Calculated properties

When Sn2CS2 [I4/mmm, tetragonal] is calculated with PBE+D3(BJ), the volume of the unit cell (10 atoms) is 178.6 Å³. When LaRhSi [P4/nmm, tetragonal] is calculated with r²SCAN, the volume of the unit cell (Z = 2) is 132.4 Å³. We ran r²SCAN on AcRuSn2 [P21/m, monoclinic] and found that its volume of the unit cell (Z = 2) is 212.6 Å³ and its volume per atom is 26.57 Å³. When half-Heusler NiFeSb is calculated with r²SCAN (remark: not the ground state), the volume of the unit cell is 199.5 Å³ and the number of formula units Z is 4. We ran r²SCAN on InGaSb2N4 [Pm, monoclinic] and found that its volume of the unit cell is 132.3 Å³, its number of formula units Z is 1 and its volume per atom is 16.54 Å³. When YAl3N4 [P3m1] is calculated with PET-OMat-S (machine-learned potential), the volume of the unit cell is 99.03 Å³ and the number of atoms in the cell is 8. When ZnIn3AsSe4 [P1, triclinic] is calculated with r2SCAN+rVV10, the volume of the unit cell is 246.0 Å³ and the number of formula units Z is 1. We ran r2SCAN+rVV10 on LiAgFe2Te4 [P222, orthorhombic] and found that its volume of the unit cell (8 atoms) is 226.2 Å³ and its volume per atom is 28.28 Å³. When Au2ZnGeTe4 [I-4, tetragonal] is calculated with B3PW91, the volume of the unit cell (16 atoms) is 483.7 Å³. When Cs2AuCl4 [P-1, triclinic] is calculated with rev-vdW-DF2, the volume of the unit cell is 229.6 Å³ and the number of formula units Z is 1. When Ag5BrI4 [I4/mmm, tetragonal] is calculated with r2SCAN+D4, the volume of the unit cell is 547.4 Å³ and the number of formula units Z is 2. We ran r²SCAN on RbSrBi2O6 [P4/mmm] and found that its volume of the unit cell is 154.5 Å³ and its number of atoms in the cell is 10. When cubic perovskite LiTaO3 is calculated with SCAN+rVV10, the volume of the unit cell is 60.17 Å³ and the number of formula units Z is 1. We ran MACE-MPA-0 (machine-learned potential) on GaInPAs [Pmm2, orthorhombic] and found that its volume of the unit cell (4 atoms) is 100.5 Å³. When La2IrAu [P21/m, monoclinic] is calculated with r²SCAN, the volume of the unit cell is 208.6 Å³ and the number of atoms in the cell is 8. When C15 UIr2 is calculated with r²SCAN (remark: doubtful), the volume of the unit cell is 426.8 Å³ and the number of formula units Z is 8. When NiW2S6 [P-3m1] is calculated with r2SCAN+rVV10, the volume of the unit cell (Z = 1) is 160.2 Å³. We ran GGA-PBEsol on AlCN2 [P63/mmc, hexagonal] and found that its volume of the unit cell is 71.21 Å³, its number of formula units Z is 2 and its volume per atom is 8.901 Å³. We ran PET-OMat-S (machine-learned potential) on Ga4Al2P3As3 [P-4m2, tetragonal] and found that its volume of the unit cell (Z = 1) is 266.8 Å³. When D019 Zr3Al is calculated with PET-OMAD-S (machine-learned potential), the volume of the unit cell (8 atoms) is 163.5 Å³. When BeCdZn2S4 [R3m, rhombohedral] is calculated with PBEsol+U, the volume of the unit cell (hexagonal axes) is 450.7 Å³ and the number of formula units Z is 3. We ran PBE+D3(BJ) on TaW2MoS8 [P-6m2] and found that its volume of the unit cell is 212.3 Å³ and its number of formula units Z is 1. We ran PET-OMat-S (machine-learned potential) on PtNi3Ge2 [P4mm, tetragonal] and found that its volume of the unit cell (Z = 1) is 79.61 Å³ and its volume per atom is 13.27 Å³. When Nb3MoAs6 [Cm] is calculated with GGA-PBEsol, the volume of the unit cell is 360.7 Å³ and the number of atoms in the cell is 20.